Calculated properties

Task: estimate the r²SCAN result for monoclinic CaMg<sub>11</sub>Zn in C2/m, no. 12.
Answer: unsigned quadrupole coupling constant (QCC) of Zn 4.28 MHz and max. NQR freq. (Zn) 1.28 MHz

Task: estimate the r²SCAN+rVV10 result for triclinic NbI<sub>3</sub>BrCl in P-1, no. 2.
Answer: unsigned quadrupole coupling constant (QCC) of Br 101 MHz, max. NQR freq. (Br) 50.7 MHz, main component V<sub>zz</sub> of the EFG tensor at Cl 6.47 ×10²¹ V/m², asymmetry parameter η of the Cl EFG tensor 0.04, unsigned quadrupole coupling constant (QCC) of Cl 12.8 MHz and max. NQR freq. (Cl) 6.40 MHz

Task: estimate the r²SCAN+rVV10 result for monoclinic KCaI<sub>2</sub>Br in P2<sub>1</sub>/m, no. 11.
Answer: unsigned quadrupole coupling constant (QCC) of Ca 1.27 MHz, max. NQR freq. (Ca) 0.262 MHz, main component V<sub>zz</sub> of the EFG tensor at Br 6.38 ×10²¹ V/m², asymmetry parameter η of the Br EFG tensor 0.24, unsigned quadrupole coupling constant (QCC) of Br 47.6 MHz and max. NQR freq. (Br) 24.0 MHz

Task: estimate the r²SCAN result for Sc3Zr3NiTe2 in P-62m.
Answer: unsigned quadrupole coupling constant (QCC) of Zr 22.1 MHz, max. NQR freq. (Zr) 5.92 MHz, main component V<sub>zz</sub> of the EFG tensor at Ni 8.90 ×10²¹ V/m², asymmetry parameter η of the Ni EFG tensor 0.02, unsigned quadrupole coupling constant (QCC) of Ni 34.9 MHz and max. NQR freq. (Ni) 17.4 MHz

Task: estimate the r²SCAN result for rhombohedral BaCa<sub>2</sub>MgAg<sub>4</sub> in R-3m, no. 166.
Answer: unsigned quadrupole coupling constant (QCC) of Ca 2.93 MHz, max. NQR freq. (Ca) 0.628 MHz, main component V<sub>zz</sub> of the EFG tensor at Mg -0.22 ×10²¹ V/m², asymmetry parameter η of the Mg EFG tensor 0.00, unsigned quadrupole coupling constant (QCC) of Mg 1.07 MHz and max. NQR freq. (Mg) 0.322 MHz

Q: What does r²SCAN+rVV10 give for BaSrMnSe3 in Pnma?
A: The unsigned quadrupole coupling constant (QCC) of Sr is 18.6 MHz, the max. NQR freq. (Sr) is 2.84 MHz, the main component V<sub>zz</sub> of the EFG tensor at Mn is -1.28 ×10²¹ V/m², the asymmetry parameter η of the Mn EFG tensor is 0.90, the unsigned quadrupole coupling constant (QCC) of Mn is 10.2 MHz and the max. NQR freq. (Mn) is 2.74 MHz.

Task: estimate the r²SCAN+rVV10 result for monoclinic RbZrS<sub>2</sub>F in P2<sub>1</sub>/m, no. 11.
Answer: unsigned quadrupole coupling constant (QCC) of Zr 21.6 MHz, max. NQR freq. (Zr) 6.41 MHz, main component V<sub>zz</sub> of the EFG tensor at F 3.31 ×10²¹ V/m² and asymmetry parameter η of the F EFG tensor 0.03

Task: estimate the r²SCAN result for tetragonal CaPd<sub>4</sub>Zn<sub>8</sub> in I4/mmm, no. 139.
Answer: unsigned quadrupole coupling constant (QCC) of Pd 117 MHz and max. NQR freq. (Pd) 35.2 MHz

Q: What does r²SCAN+rVV10 give for orthorhombic CsCuCm<sub>2</sub>S<sub>4</sub> in Cmcm, no. 63?
A: The unsigned quadrupole coupling constant (QCC) of Cu is 14.5 MHz and the max. NQR freq. (Cu) is 7.41 MHz.

Task: estimate the r²SCAN result for orthorhombic ScZrAl<sub>2</sub> in Pmma, no. 51.
Answer: unsigned quadrupole coupling constant (QCC) of Zr 12.4 MHz, max. NQR freq. (Zr) 3.47 MHz, main component V<sub>zz</sub> of the EFG tensor at Al -1.94 ×10²¹ V/m², asymmetry parameter η of the Al EFG tensor 0.49, unsigned quadrupole coupling constant (QCC) of Al 6.87 MHz and max. NQR freq. (Al) 1.98 MHz

Q: What does r²SCAN give for hexagonal ScZrS<sub>3</sub> in P-6c2, no. 188?
A: The unsigned quadrupole coupling constant (QCC) of Zr is 41.8 MHz, the max. NQR freq. (Zr) is 12.5 MHz, the main component V<sub>zz</sub> of the EFG tensor at S is -2.17 ×10²¹ V/m², the asymmetry parameter η of the S EFG tensor is 0.08, the unsigned quadrupole coupling constant (QCC) of S is 3.64 MHz and the max. NQR freq. (S) is 1.82 MHz.

Task: estimate the r²SCAN+rVV10 result for orthorhombic CsNaTl<sub>2</sub>Cl<sub>4</sub> in Imma, no. 74.
Answer: unsigned quadrupole coupling constant (QCC) of Na 1.32 MHz and max. NQR freq. (Na) 0.670 MHz

Task: estimate the r²SCAN result for BaTa2Nb2O6 in P4/mmm.
Answer: unsigned quadrupole coupling constant (QCC) of Ta 1732 MHz, max. NQR freq. (Ta) 371 MHz, main component V<sub>zz</sub> of the EFG tensor at Nb -17.7 ×10²¹ V/m², asymmetry parameter η of the Nb EFG tensor 0.08, unsigned quadrupole coupling constant (QCC) of Nb 137 MHz and max. NQR freq. (Nb) 22.8 MHz

Q: What does r²SCAN give for monoclinic BaSc(AsO<sub>4</sub>)<sub>2</sub> in C2/m, no. 12?
A: The unsigned quadrupole coupling constant (QCC) of Sc is 5.83 MHz, the max. NQR freq. (Sc) is 1.24 MHz, the main component V<sub>zz</sub> of the EFG tensor at As is 4.89 ×10²¹ V/m², the asymmetry parameter η of the As EFG tensor is 0.99, the unsigned quadrupole coupling constant (QCC) of As is 36.7 MHz and the max. NQR freq. (As) is 21.1 MHz.

Task: estimate the r²SCAN result for monoclinic K<sub>2</sub>Li<sub>2</sub>HfS<sub>4</sub> in C2/m, no. 12.
Answer: unsigned quadrupole coupling constant (QCC) of Li 0.034 MHz, max. NQR freq. (Li) 0.019 MHz, main component V<sub>zz</sub> of the EFG tensor at Hf -11.5 ×10²¹ V/m², asymmetry parameter η of the Hf EFG tensor 0.61, unsigned quadrupole coupling constant (QCC) of Hf 937 MHz and max. NQR freq. (Hf) 193 MHz

Q: What does r²SCAN give for orthorhombic Zr<sub>3</sub>InS in Cmcm, no. 63?
A: The unsigned quadrupole coupling constant (QCC) of S is 2.76 MHz and the max. NQR freq. (S) is 1.45 MHz.